{"formula": "Ba2ZnIrO6", "sg": "Fm-3m, no. 225", "xc": "r2SCAN", "electron band mass [m0]": 1.90}
{"formula": "dehydrated dioptase (CuSiO3)", "case": "evaluated at temperature T = 600 K", "xc": "r2SCAN", "phonon thermal conductivity along the a axis [W/m·K]": 3.5, "b-axis lattice thermal conductivity [W/m·K]": 3.5, "lattice thermal conductivity along the c axis [W/m·K]": 3.7}
{"formula": "Sc8Ni2In", "sg": "C2/m", "xc": "r2SCAN", "Vzz(Ni) [×10²¹ V/m²]": 5.37, "Ni quadrupolar asymmetry parameter ηQ": 0.31, "Ni quadrupolar coupling constant CQ (absolute value) [MHz]": 21.1, "highest pure quadrupole resonance frequency of nickel [MHz]": 10.7, "Vzz(In) [×10²¹ V/m²]": 15.0, "In quadrupolar asymmetry parameter ηQ": 0.62}
{"formula": "Na3Mg2UTe6", "sg": "C2/m, no. 12", "case": "evaluated at temperature T = 300 K", "xc": "r2SCAN+rVV10", "κph [W/m·K]": 1.0, "lattice thermal conductivity without isotope scattering [W/m·K]": 1.1, "κ_lat (grain size 100 nm) [W/m·K]": 0.86, "phonon thermal diffusivity Dph [mm²/s]": 0.77, "constant-volume heat capacity [MJ/(m³ K)]": 1.37, "heat-capacity-weighted anharmonic phonon linewidth as a percentage of frequency": 4.6}
{"formula": "La2CoPt3As4", "sg": "P-4m2, no. 115", "xc": "r2SCAN", "Pt 5d orbital occupancy per atom": 8.8, "mean energy of the filled platinum 5d states measured from the Fermi level [eV]": -4.13, "As 4s orbital occupancy per atom": 1.6, "mean energy of the filled arsenic 4s states measured from the Fermi level [eV]": -11.84, "As 4p orbital occupancy per atom": 3.5, "mean energy of the filled arsenic 4p states measured from the Fermi level [eV]": -4.44}
{"formula": "TaRu5Si4", "sg": "P4/mmm, no. 123", "case": "biaxially strained by -1.5% in the (110) plane", "xc": "SevenNet-0 (machine-learned potential)", "lowest Γ-point phonon frequency excluding acoustic modes (imaginary reported as negative) [cm⁻¹]": 45.86}
{"formula": "Ca2Nb2O7", "sg": "P21", "experiment": "Ca2Nb2O7 (phase not stated): band gap = 4.3 eV (powder)", "xc": "HSE06", "theoretical bandgap energy [eV]": 4.60}
{"formula": "La2Rh4AlGe3", "sg": "P-4m2, no. 115", "xc": "r2SCAN", "bulk modulus [GPa]": 137}
{"formula": "As2Se2S", "sg": "R3m, no. 160", "xc": "HSE06+SOC", "intrinsic Seebeck coefficient at 600 K with DOS scattering [μV K⁻¹]": -741, "intrinsic Seebeck coefficient at 900 K with DOS scattering [μV K⁻¹]": -481}
{"formula": "Ag8Hg3RhGe4Te8S8", "sg": "P1, no. 1", "xc": "r2SCAN", "magnetic moment per atom [μB/atom]": 0.00}
{"formula": "Ag4ZnPd3O8", "sg": "C2/m, no. 12", "xc": "r2SCAN", "μ_0M_s [T]": 0.043, "spin polarization at EF [%]": 2}
{"formula": "(100) monoclinic TaS3 surface", "case": "outermost layer S, subsurface S, Ta, 2 S and S", "xc": "r2SCAN+rVV10", "workfunction [eV]": 5.95}